Simulation summary

Calculations on cubic LiI (at the r2SCAN+rVV10 geometry) with HSE06 (remark: on the structure from r²SCAN+rVV10) yield a high-frequency dielectric constant of 3.92. In experiments on it, the electronic permittivity is 3.8.

With HSE06, we obtain for Y3BiO6 (R-3, rhombohedral) a high-frequency dielectric constant of 4.12, an optical index n of 2.03, a refractive index anisotropy (Δn) of 0.019, a sub-bandgap reflectance of 0.115 and a clamped-ion polarisability of 18.9 Å³ per formula unit.

With r²SCAN and HSE06, we obtain for AgBiPdF6 (P4_2nm, tetragonal) (remark: has imaginary modes) a high-frequency dielectric constant of 2.90, an optical index n of 1.70, a refractive index anisotropy (Δn) of 0.052, a sub-bandgap reflectance of 0.068, a clamped-ion polarisability of 13.7 Å³ per formula unit and a highest infrared-active longitudinal optical mode frequency of 464 cm^-1.

With r2SCAN, we obtain for SrMg(CO3)2 (R-3, rhombohedral) a high-frequency dielectric constant of 2.61, an ionic dielectric constant ε_ion of 6.12, an optical index n of 1.62, a refractive index anisotropy (Δn) of 0.166, a sub-bandgap reflectance of 0.056 and a clamped-ion polarisability of 9.57 Å³ per formula unit.

With HSE06, we obtain for CoCl2·H2O (Pna21) a high-frequency dielectric constant of 3.01, an optical index n of 1.74, a refractive index anisotropy (Δn) of 0.076, a sub-bandgap reflectance of 0.072 and a clamped-ion polarisability of 8.20 Å³ per formula unit.

Calculations on BaGa2O4 (Cmc2_1, orthorhombic) with r2SCAN yield a high-frequency dielectric constant of 3.29, an ionic dielectric constant ε_ion of 7.44, an optical index n of 1.81, a refractive index anisotropy (Δn) of 0.043, a sub-bandgap reflectance of 0.084 and a clamped-ion polarisability of 11.0 Å³ per formula unit.

With HSE06, we obtain for PbBAsO5 (P31) a high-frequency dielectric constant of 3.54, an optical index n of 1.88, a refractive index anisotropy (Δn) of 0.050, a sub-bandgap reflectance of 0.094 and a clamped-ion polarisability of 11.2 Å³ per formula unit.

Calculations on BaZn(BO3)F (P-6, hexagonal) with r2SCAN yield a high-frequency dielectric constant of 2.90, an ionic dielectric constant ε_ion of 6.92, an optical index n of 1.70, a refractive index anisotropy (Δn) of 0.045, a sub-bandgap reflectance of 0.068 and a clamped-ion polarisability of 8.82 Å³ per formula unit.